DFT results

NiCu2SiO5 (C2/m, no. 12)
functional: r2SCAN+U
E_hull: 42 meV per atom
density: 4.82 g/cm3

CsBaCr3F12 (C2/c)
functional: r2SCAN+U
E_hull: 1 meV per atom
density: 4.13 g/cm3

CuN4H12I4 (C2/m, no. 12)
functional: r2SCAN+U+rVV10
E_hull: 65 meV per atom
density: 3.38 g/cm3
spin-orbit-corrected formation energy per atom: -0.395 eV/atom

calcium actinium tin nitride (CaAcSnN3) (Pmmn, no. 59)
functional: r2SCAN
E_hull: 20 meV per atom
atomization energy per atom: 4.69 eV/atom
density: 7.13 g/cm3
spin-orbit-corrected formation energy per atom: -0.810 eV/atom

KFeCO7P (P2_1, no. 4)
functional: r2SCAN+U
E_hull: 85 meV per atom
density: 2.44 g/cm3

Cs3LaEr2Se6 (C2/m)
functional: r2SCAN+rVV10
remark: 4f levels left out
E_hull: 8 meV per atom
density: 5.70 g/cm3

lithium scandium aluminum sulfide (Li3Sc2AlS6) (C2/m, no. 12)
functional: r2SCAN
E_hull: 44 meV per atom
atomization energy per atom: 4.64 eV/atom
density: 2.64 g/cm3

cesium lead molybdenum fluoride (CsPbMoF6) (Imma, no. 74)
functional: r2SCAN+U
E_hull: 19 meV per atom
density: 5.27 g/cm3
spin-orbit-corrected formation energy per atom: -2.749 eV/atom

C12H12CaN2O8 (P21/c)
functional: r2SCAN+rVV10
E_hull: 266 meV per atom
atomization energy per atom: 5.03 eV/atom
density: 1.75 g/cm3

(NH3OH)2SiF6·2H2O (C2/c)
functional: r2SCAN+rVV10
E_hull: 135 meV per atom
atomization energy per atom: 3.82 eV/atom
density: 2.14 g/cm3

NiMgP2O7 (P-1, no. 2)
functional: r2SCAN+U
E_hull: 4 meV per atom
density: 3.59 g/cm3

SnFr2BrCl5 (I4mm, no. 107)
functional: r2SCAN+rVV10
E_hull: 3 meV per atom
density: 4.69 g/cm3
spin-orbit-corrected formation energy per atom: -1.776 eV/atom

Na4Sc3AsS8 (R-3m)
functional: r2SCAN
E_hull: 29 meV per atom
atomization energy per atom: 4.34 eV/atom
density: 2.88 g/cm3

TiP2H8Br6 (P-3m1)
functional: r2SCAN+rVV10
E_hull: 3 meV per atom
atomization energy per atom: 2.88 eV/atom
density: 3.18 g/cm3

Ag2CuPuCl8 (P-1)
functional: r2SCAN+rVV10
E_hull: 35 meV per atom
atomization energy per atom: 3.34 eV/atom
density: 4.67 g/cm3
spin-orbit-corrected formation energy per atom: -1.295 eV/atom

actinium magnesium plutonium oxide (AcMgPuO6) (P312, no. 149)
functional: r2SCAN+U
E_hull: 44 meV per atom
density: 7.26 g/cm3

SbAsF8 (P2_1/m, no. 11)
functional: r2SCAN+rVV10
E_hull: 0.0 meV per atom
atomization energy per atom: 3.69 eV/atom
density: 3.91 g/cm3
spin-orbit-corrected formation energy per atom: -2.386 eV/atom

Zn3PI2Br (Pm, no. 6)
functional: r2SCAN+rVV10
E_hull: 10 meV per atom
atomization energy per atom: 2.45 eV/atom
density: 4.78 g/cm3
spin-orbit-corrected formation energy per atom: -0.591 eV/atom

Zn3AsICl2 (Pm, no. 6)
functional: r2SCAN+rVV10
E_hull: 15 meV per atom
atomization energy per atom: 2.56 eV/atom
density: 4.19 g/cm3
spin-orbit-corrected formation energy per atom: -0.811 eV/atom

BiGa2S4 (P4/nnc)
functional: r2SCAN
E_hull: 0.0 meV per atom
atomization energy per atom: 3.54 eV/atom
density: 4.53 g/cm3
spin-orbit-corrected formation energy per atom: -0.685 eV/atom

manganese protactinium selenide (MnPa2Se6) (P2_1/c, no. 14)
functional: r2SCAN
E_hull: 7 meV per atom
atomization energy per atom: 4.83 eV/atom
density: 7.64 g/cm3
spin-orbit-corrected formation energy per atom: -1.379 eV/atom

Bi5O7F (C2/m, no. 12)
functional: r2SCAN+rVV10
E_hull: 72 meV per atom
atomization energy per atom: 4.01 eV/atom
density: 8.78 g/cm3
spin-orbit-corrected formation energy per atom: -1.261 eV/atom

Na2BO4H4Cl (P4/nmm, no. 129)
functional: r2SCAN
E_hull: 0.0 meV per atom
atomization energy per atom: 4.23 eV/atom
density: 2.13 g/cm3
expt.: density 2.076 g/cm³ (teepleite)

rubidium manganese tungsten oxide (RbMnW2O8) (C2/m, no. 12)
functional: r2SCAN+U
E_hull: 58 meV per atom
density: 4.98 g/cm3